Calculated properties

Ga4N3As [P3m1] (+1.5% uniaxial strain along [1-100]) was studied in DFT (LDA), where its density of states within about 0.2 eV of the Fermi energy equals 0.100 states/eV per atom.
Pd5AuBi4 [Immm] (at 8 GPa) was studied in DFT-r2SCAN, where its density of states within about 0.2 eV of the Fermi energy equals 0.407 states/eV per atom.